Calculated properties

[DFT (r2SCAN)] Ta-Rh-Ir compound Ta3RhIr2 (P4/mmm, #123) (remark: metallic, and in good metals electrons carry most of the heat): ratio of bulk modulus to shear modulus = 2.67, compressional wave velocity = 4.83 km/s, v_t = 2.42 km/s, average acoustic velocity = 2.71 km/s, θ_Debye = 322 K, lower limit of lattice thermal conductivity = 0.86 W/m-K
[DFT (r2SCAN)] Mn-Pt-Al compound MnPt6Al5 (C2/m, #12) (remark: metallic, and in good metals electrons carry most of the heat): ratio of bulk modulus to shear modulus = 3.34, compressional wave velocity = 4.60 km/s, v_t = 2.13 km/s, average acoustic velocity = 2.39 km/s, θ_Debye = 292 K, lower limit of lattice thermal conductivity = 0.83 W/m-K
[DFT (r2SCAN)] HfVAs (Pnma) (remark: metallic, and in good metals electrons carry most of the heat): ratio of bulk modulus to shear modulus = 1.39, compressional wave velocity = 5.06 km/s, v_t = 3.07 km/s, average acoustic velocity = 3.39 km/s, θ_Debye = 399 K, lower limit of lattice thermal conductivity = 0.98 W/m-K
[DFT (r2SCAN)] GaPO4 (Cc): ratio of bulk modulus to shear modulus = 2.17, compressional wave velocity = 4.36 km/s, v_t = 2.33 km/s, average acoustic velocity = 2.60 km/s, θ_Debye = 327 K, lower limit of lattice thermal conductivity = 0.89 W/m-K
[DFT (r2SCAN)] ordered Ba2.5Ca0.5Mg2 (P4/mmm, #123) (remark: metallic, and in good metals electrons carry most of the heat): ratio of bulk modulus to shear modulus = 1.48, compressional wave velocity = 3.06 km/s, v_t = 1.83 km/s, average acoustic velocity = 2.02 km/s, θ_Debye = 170 K, lower limit of lattice thermal conductivity = 0.30 W/m-K
[DFT (r2SCAN)] Yb-Tl compound Yb2Tl (Pnma, #62) (remark: metallic, and in good metals electrons carry most of the heat): ratio of bulk modulus to shear modulus = 1.83, compressional wave velocity = 2.46 km/s, v_t = 1.38 km/s, average acoustic velocity = 1.54 km/s, θ_Debye = 148 K, lower limit of lattice thermal conductivity = 0.31 W/m-K
[r2SCAN+rVV10] Gd2Te3 (Pnma): ratio of bulk modulus to shear modulus = 1.87, compressional wave velocity = 3.57 km/s, v_t = 1.99 km/s, average acoustic velocity = 2.22 km/s, θ_Debye = 211 K, lower limit of lattice thermal conductivity = 0.43 W/m-K
[DFT (r2SCAN)] LaO9P3 (C2221, #20): ratio of bulk modulus to shear modulus = 2.59, compressional wave velocity = 5.51 km/s, v_t = 2.78 km/s, average acoustic velocity = 3.12 km/s, θ_Debye = 385 K, lower limit of lattice thermal conductivity = 1.1 W/m-K
[DFT (r2SCAN)] Pd-Ag compound Pd8Ag (I4/mmm, #139) (remark: metallic, and in good metals electrons carry most of the heat): ratio of bulk modulus to shear modulus = 3.33, compressional wave velocity = 4.54 km/s, v_t = 2.10 km/s, average acoustic velocity = 2.37 km/s, θ_Debye = 285 K, lower limit of lattice thermal conductivity = 0.79 W/m-K
[r2SCAN+rVV10] Ba4HfP4 (barium hafnium phosphide) (P-43n, #218): ratio of bulk modulus to shear modulus = 2.36, compressional wave velocity = 3.83 km/s, v_t = 1.99 km/s, average acoustic velocity = 2.23 km/s, θ_Debye = 207 K, lower limit of lattice thermal conductivity = 0.42 W/m-K
[r2SCAN+rVV10] AsLa8P3Se4 (R-3m, #166) (remark: metallic, and in good metals electrons carry most of the heat): ratio of bulk modulus to shear modulus = 1.77, compressional wave velocity = 4.75 km/s, v_t = 2.70 km/s, average acoustic velocity = 3.00 km/s, θ_Debye = 294 K, lower limit of lattice thermal conductivity = 0.61 W/m-K
[DFT (r2SCAN)] Bi2InTaO7 (bismuth indium tantalum oxide) (Imma, #74): ratio of bulk modulus to shear modulus = 2.21, compressional wave velocity = 5.38 km/s, v_t = 2.86 km/s, average acoustic velocity = 3.19 km/s, θ_Debye = 396 K, lower limit of lattice thermal conductivity = 1.1 W/m-K
[DFT (r2SCAN)] Cr2N (chromium nitride) (P2/c, #13): ratio of bulk modulus to shear modulus = 1.40, compressional wave velocity = 6.95 km/s, v_t = 4.21 km/s, average acoustic velocity = 4.65 km/s, θ_Debye = 628 K, lower limit of lattice thermal conductivity = 1.8 W/m-K
[r2SCAN+rVV10] Sr-Ag-Bi compound Sr2AgBi (Fm-3m, #225): ratio of bulk modulus to shear modulus = 1.54, compressional wave velocity = 3.22 km/s, v_t = 1.90 km/s, average acoustic velocity = 2.11 km/s, θ_Debye = 198 K, lower limit of lattice thermal conductivity = 0.39 W/m-K
[DFT (r2SCAN)] Ti-V-Fe compound Ti3VFe2 (P4/mmm, #123) (remark: metallic, and in good metals electrons carry most of the heat): ratio of bulk modulus to shear modulus = 1.85, compressional wave velocity = 6.72 km/s, v_t = 3.77 km/s, average acoustic velocity = 4.19 km/s, θ_Debye = 522 K, lower limit of lattice thermal conductivity = 1.4 W/m-K
[DFT (r2SCAN)] Cr-Rh-Pd-Pt compound CrRhPdPt (P4mm, #99) (remark: metallic, and in good metals electrons carry most of the heat): ratio of bulk modulus to shear modulus = 2.05, compressional wave velocity = 5.13 km/s, v_t = 2.79 km/s, average acoustic velocity = 3.11 km/s, θ_Debye = 382 K, lower limit of lattice thermal conductivity = 1.0 W/m-K
[r2SCAN+rVV10] C5H8ClN3 (C2/m, #12): ratio of bulk modulus to shear modulus = 2.94, compressional wave velocity = 3.96 km/s, v_t = 1.91 km/s, average acoustic velocity = 2.15 km/s, θ_Debye = 303 K, lower limit of lattice thermal conductivity = 0.97 W/m-K
[DFT (r2SCAN)] As2BaGa2O7 (R32, #155): ratio of bulk modulus to shear modulus = 3.29, compressional wave velocity = 4.64 km/s, v_t = 2.16 km/s, average acoustic velocity = 2.43 km/s, θ_Debye = 280 K, lower limit of lattice thermal conductivity = 0.74 W/m-K
[DFT (r2SCAN)] BaO6Sr2Te (P21/c, #14): ratio of bulk modulus to shear modulus = 2.21, compressional wave velocity = 5.31 km/s, v_t = 2.82 km/s, average acoustic velocity = 3.15 km/s, θ_Debye = 373 K, lower limit of lattice thermal conductivity = 0.96 W/m-K
[DFT (r2SCAN)] Sr3RuN3 (strontium ruthenium nitride) (P63/m, #176) (remark: metallic, and in good metals electrons carry most of the heat): ratio of bulk modulus to shear modulus = 1.73, compressional wave velocity = 4.86 km/s, v_t = 2.77 km/s, average acoustic velocity = 3.08 km/s, θ_Debye = 340 K, lower limit of lattice thermal conductivity = 0.79 W/m-K
[r2SCAN+rVV10] Sr8P5Te (I-4) (remark: metallic, and in good metals electrons carry most of the heat): ratio of bulk modulus to shear modulus = 1.72, compressional wave velocity = 4.36 km/s, v_t = 2.49 km/s, average acoustic velocity = 2.77 km/s, θ_Debye = 268 K, lower limit of lattice thermal conductivity = 0.55 W/m-K
[r2SCAN+U] MgCr2O6 (magnesium chromium oxide) (Amm2, #38): ratio of bulk modulus to shear modulus = 3.13, compressional wave velocity = 5.80 km/s, v_t = 2.75 km/s, average acoustic velocity = 3.09 km/s, θ_Debye = 377 K, lower limit of lattice thermal conductivity = 1.1 W/m-K
[DFT (r2SCAN)] Cu2AuZn2 (C2/m) (remark: metallic, and in good metals electrons carry most of the heat): ratio of bulk modulus to shear modulus = 3.54, compressional wave velocity = 4.15 km/s, v_t = 1.88 km/s, average acoustic velocity = 2.12 km/s, θ_Debye = 264 K, lower limit of lattice thermal conductivity = 0.77 W/m-K
[DFT (r2SCAN)] Sr2Pd5Pt5 (Pmmm) (remark: metallic, and in good metals electrons carry most of the heat): ratio of bulk modulus to shear modulus = 2.28, compressional wave velocity = 4.35 km/s, v_t = 2.29 km/s, average acoustic velocity = 2.56 km/s, θ_Debye = 288 K, lower limit of lattice thermal conductivity = 0.71 W/m-K
[DFT (r2SCAN)] Y5ScS6 (yttrium scandium sulfide) (C2/m, #12) (remark: metallic, and in good metals electrons carry most of the heat): ratio of bulk modulus to shear modulus = 2.04, compressional wave velocity = 6.00 km/s, v_t = 3.27 km/s, average acoustic velocity = 3.65 km/s, θ_Debye = 396 K, lower limit of lattice thermal conductivity = 0.93 W/m-K
[DFT (r2SCAN)] BaMg2Ir (Cmcm) (remark: metallic, and in good metals electrons carry most of the heat): ratio of bulk modulus to shear modulus = 1.80, compressional wave velocity = 3.44 km/s, v_t = 1.94 km/s, average acoustic velocity = 2.16 km/s, θ_Debye = 217 K, lower limit of lattice thermal conductivity = 0.46 W/m-K
[DFT (r2SCAN)] La-Sn-Bi compound La10Sn3Bi3 (P-62m, #189) (remark: metallic, and in good metals electrons carry most of the heat): ratio of bulk modulus to shear modulus = 1.76, compressional wave velocity = 3.48 km/s, v_t = 1.98 km/s, average acoustic velocity = 2.20 km/s, θ_Debye = 200 K, lower limit of lattice thermal conductivity = 0.39 W/m-K
[DFT (r2SCAN)] ordered Zr1.5Ti0.5Rh (P4mm, #99) (remark: metallic, and in good metals electrons carry most of the heat): ratio of bulk modulus to shear modulus = 2.65, compressional wave velocity = 5.26 km/s, v_t = 2.63 km/s, average acoustic velocity = 2.96 km/s, θ_Debye = 334 K, lower limit of lattice thermal conductivity = 0.84 W/m-K
[DFT (r2SCAN)] TaRhGe (tantalum rhodium germanide) (Pnma, #62) (remark: metallic, and in good metals electrons carry most of the heat): ratio of bulk modulus to shear modulus = 2.33, compressional wave velocity = 5.36 km/s, v_t = 2.80 km/s, average acoustic velocity = 3.13 km/s, θ_Debye = 376 K, lower limit of lattice thermal conductivity = 0.99 W/m-K
[r2SCAN+rVV10] Br3PSr3 (I4132, #214): ratio of bulk modulus to shear modulus = 1.56, compressional wave velocity = 3.37 km/s, v_t = 1.98 km/s, average acoustic velocity = 2.20 km/s, θ_Debye = 202 K, lower limit of lattice thermal conductivity = 0.39 W/m-K
[DFT (r2SCAN)] Hf-Zn-Al compound HfZn11Al (C2/m, #12) (remark: metallic, and in good metals electrons carry most of the heat): ratio of bulk modulus to shear modulus = 1.70, compressional wave velocity = 4.86 km/s, v_t = 2.79 km/s, average acoustic velocity = 3.10 km/s, θ_Debye = 377 K, lower limit of lattice thermal conductivity = 0.97 W/m-K
[r2SCAN+rVV10] Ag4GeTe3 (Cc, #9): ratio of bulk modulus to shear modulus = 3.49, compressional wave velocity = 2.77 km/s, v_t = 1.26 km/s, average acoustic velocity = 1.42 km/s, θ_Debye = 143 K, lower limit of lattice thermal conductivity = 0.34 W/m-K